[r²SCAN] largely disordered RuZr/a-HfO2, with 2 O/nm² at the interface (remark: a learned potential made the glass): Φ_m of the separated electrode = 3.643 eV, unrelaxed W_sep = 4.001 J m-2
[r²SCAN] Pd3Rh/a-HfO2 (remark: a learned potential made the glass): Φ_m of the separated electrode = 4.864 eV, unrelaxed W_sep = 1.350 J m-2
[r²SCAN] crystalline Zr3NbC4/a-Al2O3 (remark: a learned potential made the glass): Φ_m of the separated electrode = 3.418 eV, unrelaxed W_sep = 1.345 J m-2
[r²SCAN] crystalline RuTi/a-Al2O3, with 4.5 O/nm² at the interface (remark: a learned potential made the glass): Φ_m of the separated electrode = 4.353 eV, unrelaxed W_sep = 2.968 J m-2
[r²SCAN] Pb3Al/a-HfO2 (remark: a learned potential made the glass): Φ_m of the separated electrode = 3.994 eV, unrelaxed W_sep = 0.838 J m-2
[r²SCAN] Ag3Al on amorphous HfO2 (remark: a learned potential made the glass): Φ_m of the separated electrode = 4.25 eV, unrelaxed W_sep = 1.10 J m-2
[r²SCAN] TaSi3/a-ZrO2 (remark: a learned potential made the glass): Φ_m of the separated electrode = 4.65 eV, unrelaxed W_sep = 1.89 J m-2
[r²SCAN] crystalline HfAlN2/a-Al2O3, with 4.5 O/nm² at the interface (remark: a learned potential made the glass): Φ_m of the separated electrode = 4.983 eV
[r²SCAN] Mo3In/a-ZrO2 (remark: a learned potential made the glass): Φ_m of the separated electrode = 4.10 eV, unrelaxed W_sep = 1.13 J m-2
[r²SCAN] Sb3Ru/a-HfO2 (remark: a learned potential made the glass): Φ_m of the separated electrode = 4.52 eV, unrelaxed W_sep = 0.188 J m-2
[r²SCAN] Al3Ca/a-HfSiO4 (remark: a learned potential made the glass): Φ_m of the separated electrode = 2.81 eV, unrelaxed W_sep = 1.55 J m-2
[r²SCAN] crystalline MoTaN2/a-HfSiO4, with 4.5 O/nm² at the interface (remark: a learned potential made the glass): Φ_m of the separated electrode = 5.509 eV